Calculated properties

formula	symmetry	functional	result
monoclinic SrAgVO4	P2_1/m	PBEsol	lattice constant a 5.675 Å; lattice constant b 6.157 Å; lattice constant c 6.603 Å
tetragonal ordered Pt2Ge0.5Si0.5	P4/mmm	r2SCAN	lattice constant a 3.959 Å; lattice constant c 6.146 Å; density 15.18 g/cm³; mean distance to the nearest neighbour 2.480 Å